Calculated properties

C5H5N3O in P21/c / r2SCAN+rVV10 / number of electrons in occupied 2p states per C atom: 2.5 / normalized first moment of the occupied C 2p projected density of states about the VBM: -5.31 eV / number of electrons in occupied 1s states per H atom: 0.6 / normalized first moment of the occupied H 1s projected density of states about the VBM: -6.40 eV / number of electrons in occupied 2p states per O atom: 4.7 / normalized first moment of the occupied O 2p projected density of states about the VBM: -2.62 eV